rhombohedral YSc2Pd4Zn (R-3m, No. 166), La-for-Y substitution (La_Y), 1 in 4 | hybrid DFT (HSE06) (remark: doubtful: it includes the strain energy of another functional's geometry) | substitution energy E_sub: 0.5 eV
orthorhombic V5Ge (Cmmm, No. 65) | DFT (r2SCAN) | cell volume per atom: 13 A^3/atom